According to DFT-r2SCAN, tetragonal Zr₂Mn₅AlB₂ in P4/mbm has a unit-cell volume of 256.0 Å³ and a number of atoms in the cell of 20.
At the WC level, monoclinic Pb₃S₂Se in C2/c shows a cell volume (24 atoms) of 636.7 Å³.
According to DFT-r2SCAN, tetragonal Ba₂NbO₄ in I4/mmm has a unit-cell volume (Z = 2) of 225.5 Å³.
At the MACE-MPA-0 (machine-learned potential) level, TiSi3C4 in Cm shows a unit-cell volume of 180.4 Å³ and a number of formula units Z of 2.
At the r2SCAN+rVV10 level, BiSc4Te3 in I4/mmm shows a volume of the unit cell (Z = 2) of 408.8 Å³.
According to DFT-r2SCAN, monoclinic CaSbF₅ in Cc has a unit-cell volume (Z = 4) of 464.8 Å³.
At the DFT (LDA) level, cubic NiSi₂ in Fm-3m shows a volume of the unit cell of 154.2 Å³, a number of atoms in the cell of 12 and a volume per atom of 12.85 Å³.
At the DFT-r2SCAN level, monoclinic Sc₂ZrAu₆ in C2/m shows a unit cell volume (18 atoms) of 336.4 Å³ and a volume per atom of 18.69 Å³.
According to r2SCAN+rVV10, Cd3Te2S in Cmc21 has a volume of the unit cell (24 atoms) of 745.7 Å³ and a volume per atom of 31.07 Å³.
According to r2SCANh, triclinic Na₂Mo₃Se₄ in P-1 has a conventional cell volume of 374.8 Å³ and a number of atoms in the cell of 18.
At the r2SCAN+rVV10 level, monoclinic Ca₂BN in C2/m shows a volume of the unit cell (16 atoms) of 313.4 Å³.
At the DFT-PBEsol level, monoclinic NaSr₂AcSe₄ in P2/m shows a unit cell volume (8 atoms) of 237.4 Å³.
At the PET-OMat-S (machine-learned potential) level, trigonal TlVCSn in P3m1 shows a conventional cell volume (4 atoms) of 84.57 Å³.
At the DFT-r2SCAN level, tetragonal Rb₂ZrClBr₅ in I4mm shows a unit cell volume of 611.4 Å³ and a number of atoms in the cell of 18.
At the DFT-PBEsol level, anatase-type ZrO₂ shows a volume of the conventional unit cell (Z = 4) of 170.2 Å³ and a volume per atom of 14.19 Å³.
At the DFT-PBE level, KLaSn2O6 in Amm2 shows a unit cell volume of 277.6 Å³, a number of formula units Z of 2 and a volume per atom of 13.88 Å³.